Calculated properties

DFT (r2SCAN) run on thulium iron phosphide (Tm2Fe12P7) [P-6] finished: ρ_calc = 7.84 g/cm³
r2SCAN+U+rVV10 run on titanium tin fluoride (TiSnF8) [P21], (10-2) facet finished: surface energy γ = 0.16 J m⁻²
DFT (r2SCAN) run on La-Au-Zn compound La5Au2Zn [I4/mcm] finished: ωp = 2.15 eV, √⟨v_F²⟩ = 2.25 ×10⁵ m/s, λ × ρ0 = 26.5 ×10⁻¹⁶ Ω m², lowest free-carrier plasma energy = 2.15 eV, maximum plasma frequency = 2.16 eV, resistivity–mean free path product along the best axis = 25.7 ×10⁻¹⁶ Ω m²
DFT (PBEsol) run on titanium selenide (TiSe) [P4/mmm] finished: average DOS within approximately ±0.4 eV of the Fermi level = 0.750 states/eV per atom, polycrystalline shear modulus in the Voigt-Reuss-Hill approximation = 105.9 GPa, Young's modulus (Voigt–Reuss–Hill average) = 250.7 GPa, highest zone-center phonon frequency of the computed cell = 225.9 cm⁻¹, Hill-averaged Poisson ratio = 0.184, vL (polycrystal) = 6.392 km s⁻¹
hybrid DFT (HSE06) run on SnSbF5 [Pbcm] finished: theoretical band gap = 5.27 eV
r2SCAN+rVV10 run on ordered Ba0.5Sr0.5Cu [P63mc] finished: imaginary dielectric function ε2 (interband only) at 0.5 eV = 72, imaginary dielectric function ε2 (interband only) at 0.75 eV = 43, imaginary dielectric function ε2 (interband only) at 1 eV = 28, imaginary dielectric function ε2 (interband only) at 1.25 eV = 21, imaginary dielectric function ε2 (interband only) at 1.5 eV = 17, imaginary dielectric function ε2 (interband only) at 2 eV = 6.5
DFT (r2SCAN) run on BaMgSbF7 [P21/c] finished: E_above_hull = 70 meV atom⁻¹, cohesive energy Ec = 4.62 eV/atom, ρ_calc = 4.55 g/cm³, formation energy with SOC = -3.368 eV/atom
MACE-MPA-0 (machine-learned potential) run on V-Zn compound V3Zn [Pm-3n], lattice fixed to that of V3Au finished: lowest Γ-point phonon frequency excluding acoustic modes (imaginary reported as negative) = -80.23 cm⁻¹
DFT (r2SCAN) run on Cu-Zn-Ga compound Cu5ZnGa2 [I4/mmm] finished: elastic shear modulus = 34.5 GPa, Young modulus = 95.7 GPa, Poisson's ratio σ = 0.39, ρ_calc = 8.71 g/cm³, bulk modulus = 139 GPa, universal anisotropy index (5G_V/GR + KV/KR − 6) = 17
r2SCAN, with independent particles run on Ag-Ga-Sn compound Ag5GaSn [C2/c] finished: extinction coefficient κ of the film at a wavelength of 193 nm = 1.36, real part of the film's complex refractive index at 193 nm = 1.00
DFT (r2SCAN) run on zinc beryllium oxide (ZnBe3O4) [I-42m], evaluated at temperature T = 600 K finished: κL = 16 W/m-K, κ_lat without phonon-isotope scattering = 17 W/m-K, lattice thermal conductivity at a grain size of 100 nm = 11 W/m-K, thermal diffusivity α (lattice only) = 3.6 mm²/s, volumetric specific heat at constant volume = 4.51 MJ/(m³ K), heat-capacity-weighted anharmonic phonon linewidth as a percentage of frequency = 1.5
r2SCAN+U run on ScAlCr2O6 [R3] finished: effective DOS Nv (T = 300 K) = 1.1e+21 cm⁻³, spacing between the uppermost valence band and the next one of like spin = 0.03 eV, energy distance to the opposite-spin VBM = 1.33 eV
DFT (r2SCAN) run on Pr-Cd compound Pr2Cd5 [Ibam] finished: formation energy = -0.34 eV/atom
DFT (r2SCAN) run on MnCoSn [Pmmn] finished: max. atomic-sphere spin moment ms = 3.67 μ_B, energy of the lowest competing magnetic order relative to the lowest altermagnetic order = -100 meV per magnetic atom
BEEF-vdW run on In-Ni compound InNi4 [Immm], lattice fixed to that of PtNi4 finished: magnetization M = 0.20 μB per atom
r2SCAN with HSE06 band edges run on gallium titanium oxide (Ga4TiO8) [C2/m], H_i center (remark: further charges may be stable) finished: luminescence band width at room temperature for capture of a hole by the defect with charge 0 = 0.60 eV
PET-MAD-S 1.6 (machine-learned potential) run on Pb2CdS2Se [I4/mmm] finished: lowest Γ-point phonon frequency excluding acoustic modes (imaginary reported as negative) = 32.40 cm⁻¹
r2SCAN+SOC run on tantalum tungsten titanium carbide (Ta3WTi2C6) [P-1], V_Ta[0] center (site 2 of 2), simulation box of 24 atoms finished: average DOS within approximately ±0.4 eV of the Fermi level = 0.262 states/eV per atom
DFT (r2SCAN) run on gadolinium gold aluminum silicide (Gd2Au5Al10Si2) [I4/mmm] (remark: metallic, and in good metals electrons carry most of the heat) finished: K/G = 2.29, longitudinal sound velocity vL = 4.82 km s⁻¹, shear sound velocity = 2.53 km s⁻¹, mean sound velocity vm = 2.83 km s⁻¹, Debye characteristic temperature = 319 K, minimum lattice thermal conductivity κ_min = 0.79 W/m-K
r2SCAN+rVV10 run on scandium telluride (Sc2Te3) [C2/m], evaluated at temperature T = 300 K finished: cubic force at classical thermal amplitudes (% of harmonic) = 19, percentage of the inverse lifetime of heat-carrying phonons due to four-phonon collisions = 5, off-diagonal contribution to lattice thermal conductivity in percent = 4
r2SCAN+rVV10 run on body-centered cubic Ta (110)/bcc Cs (100) interface, lattice match 4 finished: interfacial work of separation = 1.08 J m⁻², closest atomic contact across the interface = 3.58 Å, work function of Ta minus that of Cs = 2.95 eV
DFT (r2SCAN) run on NiCN2 [P63/mmc] finished: me* (DOS) = 6.5 mₑ, 300 K effective density of conduction-band states NC = 4.2e+20 cm⁻³, energy difference from the first conduction band to the next with the same spin = 0.19 eV, hole mass = 0.87 mₑ, hole density-of-states effective mass = 2.4 mₑ, effective DOS Nv (T = 300 K) = 9.1e+19 cm⁻³
DFT (r2SCAN) run on Pt3Ag2Au [P-3m1] finished: formation energy = -0.04 eV/atom
DD-RSH-CAM run on hawleyite (CdS), W_i center (remark: further charges may be stable) finished: full width at half maximum of the emission band at room temperature for electron capture at charge +4 = 0.35 eV
r2SCAN+U run on vanadium tungsten oxide (VWO4) [Pbcn] finished: formation energy = -2.28 eV/atom
r2SCAN+U run on CaCrO(AsO4) [P212121] finished: theoretical minimum direct band gap = 2.09 eV
r2SCAN+rVV10 run on C14H16CdN2O6S [C2/c] finished: number of electrons in occupied 2p states per C atom = 2.8, occupied C 2p band centre relative to the VBM = -4.77 eV, number of electrons in occupied 2p states per O atom = 5.0, occupied O 2p band centre relative to the VBM = -3.46 eV, number of electrons in occupied 3p states per S atom = 1.2, occupied S 3p band centre relative to the VBM = -6.30 eV
r2SCAN+rVV10 run on La3SiSb [Pnma] finished: volume = 32.4 Å³ per atom
LDA (VWN) run on RbFeI3 [P63/mmc], spins parallel finished: magnetization M = 0.80 μB per atom
DFT (r2SCAN) run on Li2Ti2RhIrGa2 [P-4m2] finished: bare intraband plasma frequency ħω_p = 3.29 eV, lowest volume plasmon energy Ep = 15.68 eV, solar absorptance αs (opaque) = 52 %, luminous transmittance T_lum for a 10 nm thin film = 15 %, hyperbolic bandwidth = 0.00 eV, average interband ε₂ between 800 and 2500 nm = 7.4
DFT (r2SCAN) run on Ti-Mn-Sn compound TiMnSn [P63/mmc] finished: magnetization M = 0.69 μB per atom
DFT (r2SCAN) run on RbCuCl2F [I4/mcm] finished: volume = 21.7 Å³ per atom